According to r2SCAN+U, BaV4F12 (space group I4/mmm) has a 5p orbital population per Ba atom (occupied states) of 5.9, an occupied Ba 5p band centre relative to E_F of -12.83 eV, a 3d orbital population per V atom (occupied states) of 3.1, an occupied V 3d band centre relative to E_F of -2.20 eV, a 2p orbital population per F atom (occupied states) of 5.6 and an occupied F 2p band centre relative to E_F of -6.13 eV.

According to r²SCAN, NiS (space group P6_3/m) has a 3d orbital population per Ni atom (occupied states) of 8.7, an occupied Ni 3d band centre relative to E_F of -2.41 eV, a 3p orbital population per S atom (occupied states) of 4.6 and an occupied S 3p band centre relative to E_F of -4.71 eV.

According to r²SCAN, Yb(SeO3)Cl (space group Pnma) has a 5d orbital population per Yb atom (occupied states) of 1.2, a VBM-referenced center of mass of the occupied Yb 5d partial DOS of -2.79 eV, a 4f orbital population per Yb atom (occupied states) of 13, a VBM-referenced center of mass of the occupied Yb 4f partial DOS of -1.46 eV, a 4p orbital population per Se atom (occupied states) of 2.1 and a VBM-referenced center of mass of the occupied Se 4p partial DOS of -4.67 eV.

At the r2SCAN+rVV10 level, Cs3Tl3CdBr8 (space group R-3m) shows a 5p orbital population per Cs atom (occupied states) of 6.0, a VBM-referenced center of mass of the occupied Cs 5p partial DOS of -7.13 eV, a 6s orbital population per Tl atom (occupied states) of 2.0, a VBM-referenced center of mass of the occupied Tl 6s partial DOS of -3.41 eV, a 6p orbital population per Tl atom (occupied states) of 0.8 and a 4d orbital population per Cd atom (occupied states) of 10.

At the r²SCAN level, AcBiTiO6 (space group P-31c) shows a 5f orbital population per Ac atom (occupied states) of 0.4, a VBM-referenced center of mass of the occupied Ac 5f partial DOS of -1.59 eV, a 3d orbital population per Ti atom (occupied states) of 1.9, a VBM-referenced center of mass of the occupied Ti 3d partial DOS of -2.51 eV, a 2p orbital population per O atom (occupied states) of 4.9 and a VBM-referenced center of mass of the occupied O 2p partial DOS of -1.62 eV.

At the r2SCAN+rVV10 level, C16H10I2O2 (space group C2/c) shows a 2p orbital population per C atom (occupied states) of 2.7, a VBM-referenced center of mass of the occupied C 2p partial DOS of -4.46 eV, a 1s orbital population per H atom (occupied states) of 0.7, a VBM-referenced center of mass of the occupied H 1s partial DOS of -5.36 eV, a 2p orbital population per O atom (occupied states) of 4.5 and a VBM-referenced center of mass of the occupied O 2p partial DOS of -3.46 eV.

According to r²SCAN, Sr3LaRhO6 (space group R-3c) has a 2p orbital population per O atom (occupied states) of 5.1 and a VBM-referenced center of mass of the occupied O 2p partial DOS of -2.87 eV.

At the r²SCAN level, Sr2Pt3AuSn4 (space group P-4m2) shows a 5d orbital population per Pt atom (occupied states) of 9.2, an occupied Pt 5d band centre relative to E_F of -3.41 eV, a 5d orbital population per Au atom (occupied states) of 9.7, an occupied Au 5d band centre relative to E_F of -5.10 eV, a 5s orbital population per Sn atom (occupied states) of 1.5 and an occupied Sn 5s band centre relative to E_F of -7.72 eV.

According to r²SCAN, HfRh2 (space group Pnma) has a 5d orbital population per Hf atom (occupied states) of 2.8, an occupied Hf 5d band centre relative to E_F of -3.05 eV, a 4d orbital population per Rh atom (occupied states) of 8.3 and an occupied Rh 4d band centre relative to E_F of -2.63 eV.

At the r²SCAN level, Zr5SnGe2 (space group I4/mcm) shows a 4d orbital population per Zr atom (occupied states) of 3.1, an occupied Zr 4d band centre relative to E_F of -1.55 eV, a 5s orbital population per Sn atom (occupied states) of 1.3, an occupied Sn 5s band centre relative to E_F of -7.88 eV, a 5p orbital population per Sn atom (occupied states) of 3.1 and an occupied Sn 5p band centre relative to E_F of -2.51 eV.

According to r²SCAN, BaTl3 (space group Cmcm) has a 5p orbital population per Ba atom (occupied states) of 5.9, an occupied Ba 5p band centre relative to E_F of -14.29 eV, a 6s orbital population per Tl atom (occupied states) of 1.5, an occupied Tl 6s band centre relative to E_F of -6.10 eV, a 6p orbital population per Tl atom (occupied states) of 2.0 and an occupied Tl 6p band centre relative to E_F of -2.41 eV.

According to r²SCAN, BaPd2SnS4 (space group I-42m) has a 5p orbital population per Ba atom (occupied states) of 6.0, an occupied Ba 5p band centre relative to E_F of -12.97 eV, a 4d orbital population per Pd atom (occupied states) of 9.2, an occupied Pd 4d band centre relative to E_F of -2.45 eV, a 5s orbital population per Sn atom (occupied states) of 1.3 and an occupied Sn 5s band centre relative to E_F of -8.64 eV.

According to r²SCAN, Sc4Rh2PdIn (space group R-3m) has a 5s orbital population per In atom (occupied states) of 1.3, an occupied In 5s band centre relative to E_F of -6.25 eV, a 5p orbital population per In atom (occupied states) of 2.7 and an occupied In 5p band centre relative to E_F of -2.51 eV.

At the r²SCAN level, Zr2MnIn (space group Pmma) shows a 5p orbital population per In atom (occupied states) of 2.4 and an occupied In 5p band centre relative to E_F of -2.57 eV.

According to r2SCAN+rVV10, C4H10N4O2 (space group P-1) has a 2p orbital population per N atom (occupied states) of 4.0 and a VBM-referenced center of mass of the occupied N 2p partial DOS of -5.04 eV.

At the r²SCAN level, CeAuSn (space group P6_3/mmc) shows a 5d orbital population per Ce atom (occupied states) of 2.0, an occupied Ce 5d band centre relative to E_F of -2.67 eV, a 4f orbital population per Ce atom (occupied states) of 1.2, an occupied Ce 4f band centre relative to E_F of -0.53 eV, a 5d orbital population per Au atom (occupied states) of 9.6 and an occupied Au 5d band centre relative to E_F of -5.10 eV.

According to r2SCAN+U, K2NpSnO6 (space group Fm-3m) has a 5s orbital population per Sn atom (occupied states) of 0.7, a VBM-referenced center of mass of the occupied Sn 5s partial DOS of -6.42 eV, a 5p orbital population per Sn atom (occupied states) of 0.9, a VBM-referenced center of mass of the occupied Sn 5p partial DOS of -3.62 eV, a 2p orbital population per O atom (occupied states) of 4.8 and a VBM-referenced center of mass of the occupied O 2p partial DOS of -1.80 eV.

According to r²SCAN, RhAuZn2 (space group I4/mmm) has a 4d orbital population per Rh atom (occupied states) of 8.8, an occupied Rh 4d band centre relative to E_F of -2.14 eV, a 5d orbital population per Au atom (occupied states) of 9.7, an occupied Au 5d band centre relative to E_F of -5.40 eV, a 3d orbital population per Zn atom (occupied states) of 10 and an occupied Zn 3d band centre relative to E_F of -7.55 eV.

At the r²SCAN level, CeScSi3 (space group Cmcm) shows a 5d orbital population per Ce atom (occupied states) of 2.6, an occupied Ce 5d band centre relative to E_F of -2.86 eV, a 4f orbital population per Ce atom (occupied states) of 1.1, an occupied Ce 4f band centre relative to E_F of -0.50 eV, a 3d orbital population per Sc atom (occupied states) of 1.9 and an occupied Sc 3d band centre relative to E_F of -1.83 eV.

According to r2SCAN+rVV10, C7H4N4O3Zn (space group P2_1/c) has a 2p orbital population per N atom (occupied states) of 3.7, a VBM-referenced center of mass of the occupied N 2p partial DOS of -4.84 eV, a 1s orbital population per H atom (occupied states) of 0.7 and a VBM-referenced center of mass of the occupied H 1s partial DOS of -6.17 eV.

According to r2SCAN+U+rVV10, NiMn3O8 (space group R-3m) has a 3d orbital population per Ni atom (occupied states) of 8.0, a VBM-referenced center of mass of the occupied Ni 3d partial DOS of -3.72 eV, a 3d orbital population per Mn atom (occupied states) of 4.8, a VBM-referenced center of mass of the occupied Mn 3d partial DOS of -3.79 eV, a 2p orbital population per O atom (occupied states) of 4.8 and a VBM-referenced center of mass of the occupied O 2p partial DOS of -2.88 eV.

At the r²SCAN level, CeTl2Sn (space group P4/mmm) shows a 6p orbital population per Tl atom (occupied states) of 1.7, an occupied Tl 6p band centre relative to E_F of -2.85 eV, a 5s orbital population per Sn atom (occupied states) of 1.4, an occupied Sn 5s band centre relative to E_F of -6.85 eV, a 5p orbital population per Sn atom (occupied states) of 2.4 and an occupied Sn 5p band centre relative to E_F of -2.18 eV.

At the r²SCAN level, La3NiPt2Sn3 (space group P-62m) shows a 5d orbital population per Pt atom (occupied states) of 8.9, an occupied Pt 5d band centre relative to E_F of -3.55 eV, a 5s orbital population per Sn atom (occupied states) of 1.4, an occupied Sn 5s band centre relative to E_F of -7.64 eV, a 5p orbital population per Sn atom (occupied states) of 2.7 and an occupied Sn 5p band centre relative to E_F of -2.87 eV.

At the r2SCAN+U level, KMnSn3O8 (space group Cm) shows a 5p orbital population per Sn atom (occupied states) of 0.9, a VBM-referenced center of mass of the occupied Sn 5p partial DOS of -6.00 eV, a 2p orbital population per O atom (occupied states) of 5.1 and a VBM-referenced center of mass of the occupied O 2p partial DOS of -4.47 eV.